Calculated properties

NbTi2O2N3 [No. 63] by PBEsol -> formation energy per atom -1.97 eV per atom
UNiBa2O6 [No. 225] by r²SCAN -> formation energy per atom -2.95 eV per atom
AuLiCs2O2 [No. 69] by r²SCAN -> formation energy per atom -1.26 eV per atom
Ta3TeSe5 [No. 156] by r²SCAN -> formation energy per atom -0.81 eV per atom